Computed values

Formula; Symmetry; Theory; Volume of the unit cell (8 atoms) [Å³]
CuB3As2S2; P-4m2; r2SCAN; 112.2